formula  space group  method  remark  result
amorphous Sb19Ge18Se45Te18  -  r2SCAN+rVV10  a learned potential made the glass  S$_{vib}$ at room temperature 5.29 k_B per atom; ZPE 23.6 meV/atom
amorphous Ta67Si33 oxide  -  r2SCAN+rVV10  a learned potential made the glass  S$_{vib}$ at room temperature 2.21 k_B per atom; ZPE 81.8 meV/atom
Pt$_{8}$Rh$_{2}$Sb  C2/m, #12  r2SCAN  -  energy above the hull (EAH) 60 meV/atom; cohesive energy per atom 5.41 eV atom⁻¹; total density of states (TDOS) at E$_{F}$ 1.07 per eV per atom; bare Sommerfeld coefficient 27.8 mJ/(mol K²); ρ 18.39 g/cm^3; formation energy per atom including spin-orbit coupling -0.040 eV atom⁻¹
AgNi$_{2}$Sc$_{2}$  P4/mbm, #127  r2SCAN  -  energy above the hull (EAH) 38 meV/atom; cohesive energy per atom 4.43 eV atom⁻¹; total density of states (TDOS) at E$_{F}$ 0.74 per eV per atom; bare Sommerfeld coefficient 8.70 mJ/(mol K²); ρ 6.45 g/cm^3
MgLa$_{12}$Ge$_{5}$  Immm, #71  r2SCAN  -  energy above the hull (EAH) 98 meV/atom; cohesive energy per atom 4.35 eV atom⁻¹; total density of states (TDOS) at E$_{F}$ 0.86 per eV per atom; bare Sommerfeld coefficient 36.7 mJ/(mol K²); ρ 5.95 g/cm^3
SnHf$_{4}$C$_{2}$Te  P-6m2, #187  r2SCAN  -  energy above the hull (EAH) 51 meV/atom; cohesive energy per atom 6.64 eV atom⁻¹; total density of states (TDOS) at E$_{F}$ 0.28 per eV per atom; bare Sommerfeld coefficient 5.28 mJ/(mol K²); ρ 11.69 g/cm^3; formation energy per atom including spin-orbit coupling -0.861 eV atom⁻¹
AlScCu$_{2}$O$_{4}$  P3, #143  PET-MAD, harmonic, on a structure that the potential relaxed and DFT didn't  -  ω$_{upper}$/ω$_{lower}$ of the lowest phonon gap (MLIP, 1 if none) 1; zero-point vibrational energy (ZPVE) from a machine-learning interatomic potential 68.8 meV/atom; harmonic lattice entropy at 298 K from ML force field phonons 153.6 J/(mol K)
CrNi  P4/mmm  r2SCAN, quasi-harmonic to first order, at constant pressure, with the electrons' part, if any  -  r2SCAN-calculated heat capacity Cp at room temperature 47.8 J/(mol K)